Crystal & Symmetry & Method & Remark & Result \\
\hline
GaSeI & C2/m & HSE06+D3 & - & cell volume (Z = 4) 403.4 Å³; volume per atom 33.62 Å³ \\
La2Pt2Mg & P4/mbm, no. 127 & r2SCAN meta-GGA & - & conventional cell volume (Z = 2) 247.6 Å³ \\
CaFeF6 & R-3, no. 148 & SOGGA11 & doubtful & cell volume V (hexagonal axes, Z = 3) 400.3 Å³ \\
RbLiSeO4 & P63 & r2SCAN meta-GGA & - & cell volume (Z = 2) 231.3 Å³; volume per atom 16.52 Å³ \\
CoAgCu2 & C2/m, no. 12 & EAM (force field) & - & volume of the conventional unit cell 106.6 Å³; number of atoms in the cell 8; volume per atom 13.33 Å³ \\
CaScCo2Pb2 & P-3m1, no. 164 & r2SCAN meta-GGA & - & unit cell volume (Z = 1) 125.7 Å³ \\
CdZnO2 & P3m1, no. 156 & DFT (PBEsol) & - & unit cell volume 55.20 Å³; number of formula units Z 1; volume per atom 13.80 Å³ \\
NdV8Pd4 & I4/mmm & DFT (PBE) & - & unit cell volume (Z = 2) 412.1 Å³ \\
Ba2CuMn2As4 & Ibam & DFT (PBE) & - & volume of the conventional unit cell 846.4 Å³; number of atoms in the cell 36; volume per atom 23.51 Å³ \\
Cu5Si & P-62m, no. 189 & r2SCAN meta-GGA & - & conventional cell volume (Z = 1) 69.13 Å³ \\
HfVAl & R-3m & r2SCAN meta-GGA & - & volume of the unit cell (hexagonal axes) 920.2 Å³; number of formula units Z 18; volume per atom 17.04 Å³ \\
Heusler Rh2MnSn & - & DFT-LDA & - & volume of the conventional unit cell 230.6 Å³; number of formula units Z 4 \\